Calculated properties

| formula | space group | system | theory | result |
|---|---|---|---|---|
| rhombohedral C60 polymer (C) | R-3m | Al on C's site | the study of a defect (r2SCAN+rVV10, along one configuration coordinate) | full width at half maximum of the defect emission at room temperature 0.15 eV |
| ordered PbZr$_{0.625}$Ti$_{0.375}$O$_3$ | #6 | As atom occupying a Ti lattice site | the study of a defect (r2SCAN, along one configuration coordinate) | full width at half maximum of the defect emission at room temperature 0.71 eV; total Huang-Rhys (HR) factor of the defect centre 17.7 |
| zinc-blende magnesium sulfide | - | Tl atom occupying a Mg lattice site | the study of a defect (r2SCAN, along one configuration coordinate) | full width at half maximum of the defect emission at room temperature 0.49 eV; total Huang-Rhys (HR) factor of the defect centre 22.3 |
| zinc-blende silicon carbide | - | Mn atom occupying a Si lattice site | the study of a defect (r2SCAN, along one configuration coordinate) | full width at half maximum of the defect emission at room temperature 0.39 eV; total Huang-Rhys (HR) factor of the defect centre 3.9 |
| Zn$_6$VO$_4$(PO$_4$)$_3$ | #1 | In atom occupying a vanadium lattice site | the study of a defect (r2SCAN, along one configuration coordinate) | full width at half maximum of the defect emission at room temperature 0.72 eV; total Huang-Rhys (HR) factor of the defect centre 30.3 |